We ran r2SCAN meta-GGA on Pd alloyed with Y (T = 750 K) and found that its intergranular segregation free energy is -0.447 eV, its GB segregation energy at the energetically preferred site is -0.757 eV and its volume increase per atom of solute in solid solution is 8.849 Å³.